GeIn2S4 [C2/m, monoclinic]; MS2; me*: 0.25 m_0
NaBiWO4(SeO4) [I-4, tetragonal]; r2SCAN meta-GGA; me*: 1.30 m_0
Li3NiCoMnO6 [C2, monoclinic]; r2SCAN+U; me*: 5.30 m_0
Ag2RuBr4F2 [C2/m]; r2SCAN+rVV10; me*: 4.40 m_0
Ag2AsPSe4 [P1]; r2SCAN+rVV10; me*: 0.55 m_0
In3Al2As4Sb [Imm2, orthorhombic]; r2SCAN+D3(BJ); me*: 0.07 m_0
YVSe4 [P-1]; r2SCAN+rVV10; me*: 2.20 m_0
MgLa2HfO6 [R-3, rhombohedral]; r2SCAN+D3(BJ); me*: 2.46 m_0
Rb2MnFeCl6 [Immm, orthorhombic]; r2SCAN+U+rVV10; me*: 3.50 m_0
monoclinic hafnium oxide, -2.25% biaxial strain in the (001) plane; DFT (PBEsol); me*: 1.21 m_0
potassium hexafluoroplatinate(IV) [P-3m1, trigonal]; rev-vdW-DF2 (remark: doubtful); me*: 3.05 m_0
Hg2Zn4S3Se3 [P3m1]; DFT (PBEsol); me*: 0.06 m_0
NaPuSn2Cl8 [P-1, triclinic]; r2SCAN+rVV10; me*: 16.00 m_0
RbK3AuICl2 [Pm]; DFT (PBEsol); me*: 0.59 m_0
Fr2Pb2Ge2O7 [P-3m1, trigonal]; r2SCAN meta-GGA; me*: 0.69 m_0
BaMoTeO5F2 [P21/c, monoclinic]; r2SCAN meta-GGA; me*: 4.30 m_0